{"formula": "CuRh3", "sg": "Pm-3m", "xc": "PBEsol", "conventional cell volume (4 atoms) [Å³]": 52.43, "volume per atom [Å³]": 13.11}
{"formula": "GdN", "sg": "Fm-3m", "xc": "vdW-DF-cx", "unit cell volume (8 atoms) [Å³]": 120.5, "volume per atom [Å³]": 15.06}
{"formula": "Mg6In5Bi", "sg": "Immm", "xc": "r2SCAN", "unit cell volume [Å³]": 563.0, "number of formula units Z": 2}
{"formula": "ScZrRuCo", "sg": "P4mm", "xc": "PBEsol", "conventional cell volume [Å³]": 63.12, "number of formula units Z": 1, "volume per atom [Å³]": 15.78}
{"formula": "Li2HfO3", "sg": "C2/m", "xc": "PBEsol", "unit cell volume [Å³]": 126.7, "number of atoms in the cell": 12}
{"formula": "barite-type CaSO4", "sg": "Pnma", "xc": "r2SCAN", "unit cell volume [Å³]": 282.7, "number of atoms in the cell": 24, "volume per atom [Å³]": 11.78}
{"formula": "YCoH6", "sg": "R-3m", "xc": "rVV10", "conventional cell volume (hexagonal axes, Z = 3) [Å³]": 180.8}
{"formula": "CsRbHfO3", "sg": "Cmcm", "xc": "r2SCAN", "cell volume [Å³]": 513.6, "number of atoms in the cell": 24, "volume per atom [Å³]": 21.40}
{"formula": "Sr2Bi2S7", "sg": "Imma", "xc": "r2SCAN", "unit-cell volume (Z = 4) [Å³]": 1182}
{"formula": "BaCaCu", "sg": "I4mm", "xc": "PBEsol", "cell volume V (Z = 2) [Å³]": 190.4, "volume per atom [Å³]": 31.73}
{"formula": "W2Fe8Si5", "sg": "P4_2/mnm", "xc": "r2SCAN", "unit cell volume (Z = 2) [Å³]": 362.4, "volume per atom [Å³]": 12.08}
{"formula": "CaZn(CO3)2", "sg": "R-3", "xc": "r2SCAN", "conventional cell volume (hexagonal axes, 30 atoms) [Å³]": 321.0}